Computed values

compound; space group; system; theory; remark; result
Ta2WCo; Fm-3m; on the lattice of Ta2WRu; r²SCAN; without LO-TO splitting; top zone-centre optical mode 198 cm⁻¹
Rb2LiSbBr6; Fm-3m; -; r²SCAN+rVV10; -; computed band-gap energy 2.6 eV
Lu2Ir3Al; P63/mmc; -; r²SCAN; -; bulk modulus B 186 GPa
Ca2PdGe; P21/m; -; r²SCAN; -; "Vzz at the Pd nucleus -19.4 ×10²¹ V/m²; Pd quadrupolar asymmetry parameter ηQ 0.14; Pd NQCC (absolute value) 310 MHz; highest zero-field quadrupole resonance frequency of the Pd nuclei 92.5 MHz; Vzz at the Ge nucleus 3.68 ×10²¹ V/m²; Ge quadrupolar asymmetry parameter ηQ 0.39"
Ag2GeF6; P21/c; electrons; HSE06 with spin–orbit coupling; -; "S (300 K, doping 1e+18 cm⁻³) -404 uV/K; S (300 K, doping 1e+19 cm⁻³) -213 uV/K; S (300 K, doping 1e+20 cm⁻³) -68 uV/K"
RuPtNiAl3; P4mm; -; PBEsol; -; computed band-gap energy 0.0 eV
Sr2GdMoO6; P21/c; -; r²SCAN+U; -; "n-type DOS effective mass 3.7 mₑ; NC (300 K) 1.8e+20 cm^-3; energy offset of the next same-spin conduction band 0.00 eV; effective mass of a hole (m*h) 6.5 mₑ; density-of-states mass md* for holes 9.2 mₑ; effective valence band density of states (300 K) 7e+20 cm^-3"
Ac6CmO12; R-3; -; r²SCAN; -; "minimum Cm–O interatomic distance 2.12 Å; dNN(Ac–O) 2.44 Å"
SrPb2OsO6; P21/c; -; r²SCAN; -; "volume magnetization μ0M 0.15 T; spin polarization ratio at the Fermi level 100 %"
ordered ZnSn0.5Ge0.5P2; I-4; -; HSE06 with spin–orbit coupling; -; "undoped a-axis Seebeck coefficient at 900 K -93 uV/K; Seebeck coefficient Sc of the undoped material at 900 K -37 uV/K"
ordered MgIn1.5Ga0.5O4; R-3m; -; r²SCAN+D4; -; me* 0.28 mₑ
ZnSnP14; Pnma; -; r²SCAN with HSE06 band edges; -; "p-type limit of EF − EV 0.22 eV; n-type pinning energy below the conduction band minimum 0.43 eV"
SrLa4Y3Se8; R-3m; -; r²SCAN+rVV10; -; "absorption cross section per unit volume of a small sphere in water from 400 to 700 nm 34 μm²/μm³; absorption cross section per unit volume of a small sphere in water from 700 to 1350 nm 20 μm²/μm³"
Tl2Sc2TeS6; C2/m; -; r²SCAN+rVV10; -; "root-mean-square displacement of tellurium atoms along a at 298 K 0.096 Å; root mean square displacement (RMSD) of Te along the crystallographic b axis at 298 K 0.098 Å; root-mean-square displacement of tellurium along the c axis at 298 K 0.119 Å; root-mean-square displacement of sulfur atoms along a at 298 K 0.102 Å; root mean square displacement (RMSD) of S along the crystallographic b axis at 298 K 0.105 Å; root-mean-square displacement of sulfur along the c axis at 298 K 0.119 Å"
LaYTe3; Cmcm; Zr on Y's site, in the growth that favours it most; r²SCAN+rVV10 with HSE06 band edges; -; energy of defect formation with the Fermi level at the gap centre 0.07 eV
TiNb2Zn6; P6/mmm; -; r²SCAN; -; "C11 264 GPa; C12 77.3 GPa; C13 78.2 GPa; C33 241 GPa; C44 99.8 GPa"
ordered Mg0.5Zn0.5O; Pna21; -; r²SCAN; -; "fixed-lattice dE_VBM/dT at room temperature 0.32 meV/K; zero-point shift ΔE_VBM without lattice expansion 240 meV; valence band edge shift at room temperature (fixed lattice) 293 meV"
As2Se3; C2; -; r²SCAN+rVV10; -; net magnetic moment μ 0.0 μB/atom
ordered KTa0.5Nb0.5O3; Imm2; -; HSE06; doubtful: it includes the strain energy of another functional's geometry; energy relative to the composition-weighted average of KNbO3 and KTaO3 in their Amm2 forms 3.473 meV per atom
TiNb6In; Pm-3; -; SevenNet-0 (machine-learned potential); -; "Voigt–Reuss–Hill shear modulus 48.34 GPa; Young's modulus (Voigt–Reuss–Hill average) 131.5 GPa; elastic stiffness coefficient c11 238.9 GPa; elastic stiffness coefficient c12 115.7 GPa; elastic stiffness coefficient c44 41.09 GPa; VRH Poisson's ratio 0.360"
zinc-blende InP; F-43m; V_P defect, at the defect's most favorable μ limit; r²SCAN+rVV10 with HSE06 band edges; further charges may be stable; "formation energy E_f of the defect with charge +1 for a Fermi level at the top of the valence band 1.29 eV; formation energy E_f of the defect with charge 0 for a Fermi level at the top of the valence band 2.31 eV; formation energy E_f of the defect with charge -1 for a Fermi level at the top of the valence band 3.19 eV; formation energy E_f of the defect with charge -2 for a Fermi level at the top of the valence band 4.94 eV; formation energy E_f of the defect with charge -3 for a Fermi level at the top of the valence band 6.69 eV"
Fm-3m TiC(100) on Fm-3m PbTe(100); -; -; r²SCAN+rVV10; this method failed a lab check: work of separation; work of separation 0.70 J m-2
Ti3InAl2; P4/mmm; -; r²SCAN; -; mean imaginary part of the interband dielectric function from 800 to 2500 nm 27
chalcopyrite BeSiN2; -; ε_biax = +1.5% in the (100) plane, all other strains zero; TASK; -; computed band-gap energy 4.8 eV
β-Mg2P2O7; C2/m; Cu on Mg's site; r²SCAN with HSE06 band edges; -; "(0/1-) defect level above the top of the valence band 4.08 eV; (0/1-) defect level below the bottom of the conduction band 3.42 eV"
kieserite-type NiSeO4·H2O; -; -; r²SCAN+U; -; bulk modulus B 60 GPa
Cs3Tl3GeBr8; R-3m; -; r²SCAN+rVV10; -; "in-plane (ab) hole effective mass 12 mₑ; m*h,∥c 11 mₑ"
CsAu2F7; C2/c; free carriers (electrons); HSE06 with spin–orbit coupling; -; "(S²σ/τ)_max at room temperature 15 ×10¹⁰ W/(m K² s); (S²σ/τ)_max at T = 600 K 14 ×10¹⁰ W/(m K² s); (S²σ/τ)_max at T = 900 K 12 ×10¹⁰ W/(m K² s)"
Sr2Au4AlSn3; P-4m2; neutral Sr vacancy, 30-atom cell; HSE06; -; average DOS within approximately ±0.4 eV of the Fermi level 0.372 states/eV per atom
NH4Br phase IV; -; -; r²SCAN+rVV10; -; "n-type DOS effective mass 0.33 mₑ; NC (300 K) 4.8e+18 cm^-3; energy separation between the two lowest conduction bands 2.57 eV; effective mass of a hole (m*h) 1.5 mₑ; density-of-states mass md* for holes 5.9 mₑ; effective valence band density of states (300 K) 3.6e+20 cm^-3"
HfZrO4; P21/c; -; HSE06; -; "high-frequency dielectric constant 4.22; index of refraction 2.05; Δn 0.117; below-gap reflectance 0.119; electronic polarizability 9.42 Å³ per formula unit"
TiCoGe; P-62m; -; r²SCAN; -; mean imaginary part of the interband dielectric function from 800 to 2500 nm 20